Calculated properties

MgCr2Se4 (space group Fd-3m)
functional: mBJ
total spin moment per formula unit: 6.00 μB

cubic Ac2MnPdO6 (space group Fm-3m)
functional: r²SCAN+U
total spin moment per formula unit: 0.00 μB